Calculated properties

[r²SCAN+rVV10] C₃H₆Br₂Cu₂N₆ (space group P2₁/m): basal spacing of the crystal = 7.34 Å, distance of closest approach between atoms of different layers = 2.59 Å